Simulation summary

At the r²SCAN level, PmSm₄N₅ in I4, no. 79 shows a nearest neighbours (Sm–N) of 2.50 Å and a nearest neighbours (Pm–N) of 2.51 Å.

According to r²SCAN+U, CsPb₂NpCl₈ in P-1, no. 2 has a nearest neighbours (Pb–Cl) of 2.69 Å, a nearest neighbours (Np–Cl) of 2.75 Å and a nearest neighbours (Cs–Cl) of 3.37 Å.

According to r²SCAN+rVV10, CaCl₂·H₂O in Pnma, no. 62 has a nearest neighbours (O–H) of 0.97 Å, a nearest neighbours (H–Cl) of 2.41 Å and a nearest neighbours (Ca–O) of 2.48 Å.

According to r²SCAN+rVV10, Ba2BeNpS5 in Cmc21 has a nearest neighbours (Be–S) of 2.02 Å, a nearest neighbours (Np–S) of 2.61 Å and a nearest neighbours (Ba–S) of 3.05 Å.

At the r²SCAN level, takedaite (Ca₃(BO₃)₂) shows a nearest neighbours (B–O) of 1.38 Å and a nearest neighbours (Ca–O) of 2.34 Å.

At the r²SCAN level, Sc3Mg2Al in P-3m1 shows a nearest neighbours (Sc–Al) of 3.02 Å and a nearest neighbours (Sc–Mg) of 3.02 Å.

At the r²SCAN level, CsOsF8 in P4/nmm shows a nearest neighbours (Os–F) of 1.90 Å and a nearest neighbours (Cs–F) of 3.16 Å.

At the r²SCAN+rVV10 level, Ba2GaSb2 in C2/m shows a nearest neighbours (Ga–Sb) of 2.65 Å, a nearest neighbours (Ba–Ga) of 3.37 Å and a nearest neighbours (Ba–Sb) of 3.54 Å.

At the r²SCAN level, SrMgZn2In in Imm2 shows a nearest neighbours (Mg–Zn) of 2.70 Å, a nearest neighbours (Zn–Zn) of 2.73 Å, a nearest neighbours (Zn–In) of 2.75 Å and a nearest neighbours (Sr–Zn) of 3.33 Å.

According to r²SCAN+U, BaMnMoO₆ in P312, no. 149 has a nearest neighbours (Mn–O) of 1.90 Å, a nearest neighbours (Mo–O) of 1.91 Å and a nearest neighbours (Ba–O) of 2.69 Å.

According to r²SCAN+U, Tl₃Cu₂HgF₉ in C2, no. 5 has a nearest neighbours (Cu–F) of 1.90 Å, a nearest neighbours (Hg–F) of 2.25 Å and a nearest neighbours (Tl–F) of 2.75 Å.

At the r²SCAN level, CaLa₄Ru in P2₁/m, no. 11 shows a nearest neighbours (La–Ru) of 2.72 Å and a nearest neighbours (Ca–La) of 3.61 Å.

According to r²SCAN, Au₈Ga in I4/mmm, no. 139 has a nearest neighbours (Au–Au) of 2.85 Å and a nearest neighbours (Au–Ga) of 2.88 Å.

At the r²SCAN level, Li₂BaCaP₂ in P-3m1, no. 164 shows a nearest neighbours (Li–P) of 2.57 Å, a nearest neighbours (Li–Ca) of 2.91 Å and a nearest neighbours (Ba–P) of 3.39 Å.

According to r²SCAN, Sc2ZrAgN in P4/mmm has a nearest neighbours (Sc–N) of 2.20 Å, a nearest neighbours (Zr–N) of 2.24 Å and a nearest neighbours (Zr–Ag) of 3.11 Å.

At the r²SCAN level, Bi2CrS4 in C2/m shows a nearest neighbours (Cr–S) of 2.41 Å and a nearest neighbours (Bi–S) of 2.63 Å.

At the r²SCAN+rVV10 level, Pt2SbTe in R3m shows a nearest neighbours (Pt–Sb) of 2.59 Å and a nearest neighbours (Pt–Te) of 2.61 Å.

According to r²SCAN+U, AgCoInF6 in P-31c has a nearest neighbours (Co–F) of 2.05 Å, a nearest neighbours (In–F) of 2.09 Å and a nearest neighbours (Ag–F) of 2.46 Å.

According to r²SCAN, ScRu₂Sb in Fm-3m, no. 225 has a nearest neighbours (Ru–Sb) of 2.75 Å and a nearest neighbours (Sc–Ru) of 2.75 Å.

At the r²SCAN level, BaIr₂O₆ in R3, no. 146 shows a nearest neighbours (Ir–O) of 1.91 Å and a nearest neighbours (Ba–O) of 2.60 Å.

At the r²SCAN+rVV10 level, C₁₆H₁₂I₂MnN₈ in C2/c, no. 15 shows a nearest neighbours (C–H) of 1.08 Å, a nearest neighbours (C–N) of 1.32 Å, a nearest neighbours (Mn–N) of 2.27 Å and a nearest neighbours (H–I) of 2.79 Å.

According to r²SCAN, LiCu3ZrSe4 in P-43m has a nearest neighbours (Zr–Se) of 2.51 Å, a nearest neighbours (Cu–Se) of 2.52 Å and a nearest neighbours (Li–Se) of 2.52 Å.

According to r²SCAN, Eu₃SbO₇ in Cmcm, no. 63 has a nearest neighbours (Sb–O) of 1.98 Å and a nearest neighbours (Eu–O) of 2.24 Å.

At the r²SCAN level, BaPdIn₃ in I4mm, no. 107 shows a nearest neighbours (Pd–In) of 2.70 Å and a nearest neighbours (Ba–In) of 3.60 Å.

At the r²SCAN level, MgMn₃C in P4mm, no. 99 shows a nearest neighbours (Mn–C) of 1.94 Å and a nearest neighbours (Mg–Mn) of 2.83 Å.

According to r²SCAN, Pd₄AgSe in P2₁/m, no. 11 has a nearest neighbours (Pd–Se) of 2.42 Å and a nearest neighbours (Pd–Ag) of 2.78 Å.

At the r²SCAN level, V₈Rh in I4/mmm, no. 139 shows a nearest neighbours (V–V) of 2.53 Å and a nearest neighbours (V–Rh) of 2.61 Å.

At the r²SCAN+U level, BaYbCo4O7 in Pna21 shows a nearest neighbours (Co–O) of 1.85 Å, a nearest neighbours (Yb–O) of 2.18 Å and a nearest neighbours (Ba–O) of 2.78 Å.

According to r²SCAN+rVV10, Ba₂MnZrTe₅ in Cmc2₁, no. 36 has a nearest neighbours (Mn–Te) of 2.65 Å, a nearest neighbours (Zr–Te) of 2.88 Å and a nearest neighbours (Ba–Te) of 3.38 Å.

According to r²SCAN, Sc₂Ru₃Si₅ in Ibam, no. 72 has a nearest neighbours (Ru–Si) of 2.30 Å and a nearest neighbours (Sc–Si) of 2.90 Å.

According to r²SCAN, Hf4CuGa in P4/mcc has a nearest neighbours (Cu–Cu) of 2.63 Å, a nearest neighbours (Ga–Ga) of 2.63 Å and a nearest neighbours (Hf–Cu) of 2.78 Å.

According to r²SCAN+rVV10, RuOF₂ in Immm, no. 71 has a nearest neighbours (Ru–O) of 1.82 Å and a nearest neighbours (Ru–F) of 2.02 Å.